Computed values

Within r2SCAN+rVV10, a (2 0 1)-oriented surface of (CO2)(TeF6) (P-1, triclinic) is found to have an E_surf of 0.1 J m-2. Within r²SCAN, Y2Pd3Cu2 (C2/m, monoclinic) is found to have a shortest Cu–Cu bond length of 2.42 Å, a shortest Pd–Cu bond length of 2.58 Å and a shortest Y–Pd bond length of 2.84 Å. MgNi2O4 (I41/amd, tetragonal) (600 K) was studied in r2SCAN+U, where its median free path of the heat carriers equals 29 nm, its median vg (heat carriers) equals 4.0 km/s and its thermal-conductivity-weighted median phonon lifetime equals 6.6 ps. Within r²SCAN, La2RhPd2 (Amm2, orthorhombic) is found to have a plasma frequency ωp of 3.76 eV, a root-mean-square Fermi velocity of 5.00 ×10⁵ m/s, a ρλ of 18.5 ×10⁻¹⁶ Ω m², a lowest plasma frequency ωp of 3.29 eV, a maximum plasma energy ħω_p of 4.02 eV and a resistivity–mean free path product along the best axis of 15.7 ×10⁻¹⁶ Ω m². Within r2SCAN+U, Ta2V4O9 (P-1, triclinic) is found to have a compression modulus of 164 GPa. Mg3NCl2I (Pm, monoclinic) was studied in HSE06, where its theoretical bandgap equals 3.3 eV. CaMgRh2N2 (Fmmm, orthorhombic) was studied in HSE06, where its V/N equals 14 Å³/atom. Within r²SCAN, RbCuO (I4/mmm, tetragonal) (300 K) is found to have a lattice thermal conductivity along the a axis within a single 100 nm grain of 1.5 W/(m·K), a b-axis κph within one 100 nm crystallite of 1.5 W/(m·K) and a lattice thermal conductivity κL of an individual 100 nm crystallite along the c axis of 1.6 W/(m·K). Within r²SCAN, a (1 3 0)-oriented surface of AgSn4 (Ccce, orthorhombic) is found to have a workfunction of 4.1 eV. Within r²SCAN, Mg3Mn4S8 (C2/m) is found to have a magnetisation μ0M of 0.34 T and a Fermi-level spin polarization of 100 %. ordered Cd0.6Hg0.4Se (R3m, rhombohedral) was studied in r²SCAN, where its minimum optical phonon frequency ω_min at the Γ point (imaginary modes negative) equals 17.94 cm^-1. W2Nb2Si7Ge (I4mm) was studied in PBEsol+DMFT, where its largest persistent d-electron local moment in the paramagnet equals 0.070 μ_B, its maximum instantaneous local moment of a d shell equals 1.712 μ_B and its mass enhancement m*/m equals 1.040. A (1 0 0)-oriented surface of TaNb2Mo3 (P4/mmm, tetragonal) (terminated by 3 Mo, with TaNb2 beneath) was studied in r²SCAN, where its workfunction equals 3.9 eV. Ga2AlBSb4 (P3m1, trigonal) (under biaxial strain of +1% in the (0001) plane) was studied in PBEsol, where its minimum optical phonon frequency ω_min at the Γ point (imaginary modes negative) equals 36.07 cm^-1. FrPdPo (C2/m, monoclinic) was studied in r2SCAN+rVV10, where its Vzz at the Fr nucleus equals -16.6 ×10²¹ V/m², its EFG asymmetry (Fr) equals 0.25, its Vzz at the Pd nucleus equals 4.25 ×10²¹ V/m², its EFG asymmetry (Pd) equals 0.83, its magnitude of e²qQ/h at the Pd site equals 67.9 MHz and its highest nuclear quadrupole resonance frequency of palladium equals 18.5 MHz. Within r²SCAN, LaPd4CuGa2 (R-3m, rhombohedral) is found to have an enthalpy of formation of -0.7 eV atom⁻¹. Al2TeSe4 (I4/m) was studied in r²SCAN, where its κL along a at 300 K (BTE, r2SCAN) equals 3.61 W/(m·K), its b-axis lattice thermal conductivity at 300 K from the Boltzmann transport equation with r2SCAN equals 3.61 W/(m·K), its phonon thermal conductivity along the c axis at 300 K from r2SCAN Boltzmann transport calculations equals 5.94 W/(m·K), its phonon mean free path at which the normalized cumulative κL reaches 0.5 (BTE with r2SCAN, T = 300 K) equals 47.3 nm, its isotopically pure average lattice thermal conductivity at 300 K (r2SCAN, BTE) equals 4.48 W/(m·K) and its 4ph scattering rate Γ_4ph normalised by the total rate for heat-carrying modes at 300 K (BTE with r2SCAN force constants) equals 7.5 %. Within r2SCAN+U, Mn2ScInO6 (R3) (at 300 K) is found to have a phonon frequency below which 50% of the heat is carried for a grain size of 100 nm of 91 cm^-1 and a phonon frequency below which 90% of the heat is carried for a grain size of 100 nm of 212 cm^-1. Na3PuHf2Te6 (C2/m) was studied in r2SCAN+rVV10, where its N(EF) with SOC equals 0.40 per eV per atom. Rh2Al9 (P21/c, monoclinic) was studied in r²SCAN, where its C46 equals 0.1 GPa. MgZr2Ge (P4/mmm, tetragonal) was studied in PBEsol, where its compression modulus equals 99 GPa. TbCo4B (P6/mmm, hexagonal) was studied in r²SCAN, where its real dielectric function ε1(633 nm) equals -5.8 and its ε2 at 633 nm equals 23. Within PBEsol, SrTaP2O8 (C2/m, monoclinic) (under biaxial strain of +2% in the (001) plane) is found to have a minimum optical phonon frequency ω_min at the Γ point (imaginary modes negative) of 45.00 cm^-1. Within dielectric-dependent PBE0, the GaN–a-La0.8Ga0.2O1.5 interface (remark: a learned potential made the glass) is found to have a theoretical gate dielectric bandgap of 5.170 eV.